Calculated properties

LiYS2 (I41/amd); optB88-vdW; conventional cell volume (Z = 4) 327.7 Å³
intermetallic Sc2Hf3Fe (P6_3/mmc); SevenNet-l3i5 (machine-learned potential); conventional cell volume (Z = 2) 255.4 Å³; volume per atom 21.28 Å³
ErAG (Ia-3d); PBE0; conventional cell volume (160 atoms) 1698 Å³
sodium yttrium zirconium sulfide (NaYZrS4) (P2/m); r²SCAN; conventional cell volume (Z = 1) 169.5 Å³
YAu4P2F (Pmmn); r²SCAN+rVV10; conventional cell volume (Z = 4) 670.4 Å³
TiCo6Ge6 (P6/mmm); r²SCAN; conventional cell volume (13 atoms) 163.5 Å³; volume per atom 12.58 Å³
zirconium titanium sulfide (ZrTiS4) (Pc); PET-MAD-S 1.6 (machine-learned potential); conventional cell volume 226.2 Å³; number of formula units Z 2
SmMgSn2 (P4/mmm); r²SCAN; conventional cell volume (Z = 1) 101.2 Å³
lead tungsten oxide (Pb3WO6) (Fm-3m); r²SCAN; conventional cell volume (Z = 4) 637.7 Å³
RbOs2O8Br (P6_3/mmc); r²SCAN+rVV10; conventional cell volume 530.9 Å³; number of atoms in the cell 24; volume per atom 22.12 Å³
ordered Cd0.75Zn0.25Se0.25Te0.75 (Pmm2); PET-OMAD-S (machine-learned potential); conventional cell volume 248.4 Å³; number of atoms in the cell 8
scandium oxybromide (C2/m); rVV10; conventional cell volume (24 atoms) 479.3 Å³
intermetallic WAl2 (P6_422); r²SCAN; conventional cell volume 136.7 Å³; number of formula units Z 3; volume per atom 15.19 Å³
lithium mercury aluminum selenide (LiHg2AlSe4) (I-4); LDA; conventional cell volume 395.5 Å³; number of formula units Z 2
titanium tantalum zirconium nitride (TiTa3Zr2N6) (R32); optB86b-vdW; conventional cell volume (hexagonal axes) 391.6 Å³; number of atoms in the cell 36
intermetallic Sc3RhPd2 (P4/mmm); r²SCAN; conventional cell volume 104.5 Å³; number of formula units Z 1